r2SCAN shifted to the HSE06 gap run on NbP2S8 (P-4n2) finished: index of refraction at 589 nm for light polarized perpendicular to the c-axis = 2.59, index of refraction along c at a wavelength of 589 nm = 2.33
r2SCAN shifted to the HSE06 gap run on KPdCmO3 (C2/m) finished: n (λ = 589 nm, E at 4° to c) = 2.09, RI at 589 nm (almost normal to the bc plane) = 2.44, index of refraction for b-polarized light (589 nm) = 2.49
r2SCAN+U+rVV10 shifted to the HSE06 gap run on MgFe2Cl8 (C2/m) finished: index of refraction for b-polarized light (589 nm) = 1.81, n (λ = 589 nm, E at 3° to c) = 1.90, RI at 589 nm (almost normal to the bc plane) = 1.99
r2SCAN shifted to the HSE06 gap run on CsCuO2 (Cmcm) finished: refractive index at 589 nm for light polarized along a = 1.61, index of refraction for b-polarized light (589 nm) = 1.96, index of refraction along c at a wavelength of 589 nm = 2.20
r2SCAN+rVV10 shifted to the HSE06 gap run on Rb2PaI5Cl (I4mm) finished: index of refraction at 589 nm for light polarized perpendicular to the c-axis = 1.88, index of refraction along c at a wavelength of 589 nm = 1.85
r2SCAN shifted to the HSE06 gap run on Rb2Cd2Si2O7 (P-31m) finished: index of refraction at 589 nm for light polarized perpendicular to the c-axis = 1.79, index of refraction along c at a wavelength of 589 nm = 1.77
r2SCAN shifted to the HSE06 gap run on YbReSi2O7 (C2) finished: index of refraction for b-polarized light (589 nm) = 1.22, refractive index at 589 nm in a direction 9° from the a axis = 1.77, principal refractive index at 589 nm (axis nearly normal to the ab plane) = 1.99
r2SCAN+U shifted to the HSE06 gap run on BaLa3Ni2O8 (Amm2) finished: refractive index at 589 nm for light polarized along a = 1.91, index of refraction for b-polarized light (589 nm) = 2.19, index of refraction along c at a wavelength of 589 nm = 2.34